First-principles data

crystal & method & minimum interfacial distance [Å] & interfacial dipole [eV] \\
\hline
film of MgB2 (10-10) on CuInSe2 (101) & r2SCAN+rVV10 & 2.08 & -1.01 \\
film of hexagonal La (0001) on LaSeF (0001) & r2SCAN+rVV10 & 2.78 & -1.11 \\